DFT results

An isolated Au solute atom in ZrGe2 [#63] was studied in r2SCAN (remark: it replaces Ge), where its E_sol at the solubility limit equals -0.07 eV and its volume difference relative to the pure host equals -0.2 Å³ per solute atom.
A dilute V solute in L10 MnPd [P4/mmm] was studied in r2SCAN (remark: it replaces Mn), where its E_sol at the solubility limit equals -0.18 eV, its volume difference relative to the pure host equals 0.2 Å³ per solute atom and its magnetic moment of the solute atom equals 2.5 μ_B.
Within r2SCAN, an isolated Si solute atom in perovskite Ti3AlC (remark: it replaces Al) is found to have an E_sol at the solubility limit of 1.04 eV, a volume difference relative to the pure host of -3.2 Å³ per solute atom and a strongest solute–vacancy binding energy among neighboring sites of 0.41 eV.
A dilute Pt solute in W5Si3 [I4/mcm] was studied in r2SCAN (remark: it replaces Si), where its E_sol at the solubility limit equals 0.66 eV and its volume difference relative to the pure host equals 6.6 Å³ per solute atom.